DFT results

| formula | symmetry | method | remark | result |
|---|---|---|---|---|
| Ta3O6N | Cm, no. 8 | DFT-r2SCAN | - | cohesive energy per atom with spin-orbit coupling (SOC) 7.24 eV atom⁻¹ |
| ZrCu4Se4 | P2/m, no. 10 | DFT-r2SCAN | the crystal is unstable | reaction energy ΔE_rxn for decomposition releasing Se(s) -0.02 eV per Se atom |